{"compound": "Nb2Fe", "space_group": "No. 139", "method": "PBEsol", "total spin moment [μB per formula unit]": 0.68}
{"compound": "Bi4As2S3", "space_group": "No. 164", "method": "HSE06+D3", "net magnetic moment [μB/formula unit]": 0.00}
{"compound": "double perovskite Cs2NaBiCl6", "method": "PBE", "magnetic moment [μB per formula unit]": 0.00}
{"compound": "WCu3", "space_group": "No. 147", "method": "r2SCAN", "magnetic moment [μB/formula unit]": 0.00}